Calculated properties

At the r2SCAN level, Ta2VRh in P4/mmm shows a states at Fermi level with spin-orbit coupling of 0.78 per eV per atom and a cohesive energy with spin-orbit coupling of 6.57 eV/atom. According to r2SCAN, FePd6Te (iron palladium telluride) in P4/mmm has a states at Fermi level with spin-orbit coupling of 0.79 per eV per atom. According to r2SCAN, Zr6SnTe (zirconium tin telluride) in Pm-3 has a states at Fermi level with spin-orbit coupling of 1.13 per eV per atom. According to r2SCAN, LaAu2Sb (lanthanum gold antimonide) in Pmmn has a states at Fermi level with spin-orbit coupling of 0.35 per eV per atom. At the r2SCAN level, the Ba-Sr-Au-Zn compound BaSrAuZn in Amm2 shows a states at Fermi level with spin-orbit coupling of 0.65 per eV per atom. At the r2SCAN level, Ti6CTe in R-3m shows a states at Fermi level with spin-orbit coupling of 0.65 per eV per atom. According to r2SCAN, Y2IrAgGa4 in Amm2 has a states at Fermi level with spin-orbit coupling of 0.38 per eV per atom. At the r2SCAN level, the Ca-Y-Au compound CaYAu2 in P4/mmm shows a states at Fermi level with spin-orbit coupling of 0.54 per eV per atom. According to r2SCAN, HfTi2NiPd3As4 in Pm has a states at Fermi level with spin-orbit coupling of 0.15 per eV per atom. According to r2SCAN, the Tb-Rh-Sn compound Tb2Rh3Sn5 in Cmc21 has a states at Fermi level with spin-orbit coupling of 0.40 per eV per atom. According to r2SCAN+rVV10, MgSb3 in Pmm2 has a states at Fermi level with spin-orbit coupling of 0.30 per eV per atom. At the r2SCAN level, the Pt-Au-Zn compound Pt2AuZn in R-3m shows a states at Fermi level with spin-orbit coupling of 0.45 per eV per atom. According to r2SCAN, Y5Ir in C2/m has a states at Fermi level with spin-orbit coupling of 0.67 per eV per atom and a cohesive energy with spin-orbit coupling of 4.76 eV/atom. At the r2SCAN level, the Y-Ir-Ga-Sn compound Y2Ir4GaSn3 in P-4m2 shows a states at Fermi level with spin-orbit coupling of 0.56 per eV per atom. At the r2SCAN+rVV10 level, Ce2BiN (cerium bismuth nitride) in P4/nmm shows a states at Fermi level with spin-orbit coupling of 0.66 per eV per atom. According to r2SCAN, the Sr-Pt-Cu-Ga compound SrPt2CuGa4 in R-3m has a states at Fermi level with spin-orbit coupling of 0.37 per eV per atom. At the r2SCAN level, NiAs-type CrSb in P63/mmc shows a states at Fermi level with spin-orbit coupling of 0.39 per eV per atom. According to r2SCAN, Ca2PaPuN4 (calcium protactinium plutonium nitride) in P2/m has a states at Fermi level with spin-orbit coupling of 0.15 per eV per atom. At the r2SCAN level, HfFe3B2 (hafnium iron boride) in P6/mmm shows a states at Fermi level with spin-orbit coupling of 0.46 per eV per atom and a cohesive energy with spin-orbit coupling of 5.69 eV/atom. At the r2SCAN level, the V-W-Al compound VW4Al in C2/m shows a states at Fermi level with spin-orbit coupling of 0.42 per eV per atom and a cohesive energy with spin-orbit coupling of 6.51 eV/atom. According to r2SCAN, the Ni-Ir compound NiIr2 in Pnma has a states at Fermi level with spin-orbit coupling of 1.16 per eV per atom and a cohesive energy with spin-orbit coupling of 5.74 eV/atom. At the r2SCAN level, ordered ScTe0.2Se0.8 in Immm shows a states at Fermi level with spin-orbit coupling of 0.64 per eV per atom. According to r2SCAN, the Sc-Ir-Zn-Ga compound Sc4IrZn2Ga in R-3m has a states at Fermi level with spin-orbit coupling of 0.49 per eV per atom. At the r2SCAN level, Y2VPt3Ge4 (yttrium vanadium platinum germanide) in P-4m2 shows a states at Fermi level with spin-orbit coupling of 0.30 per eV per atom.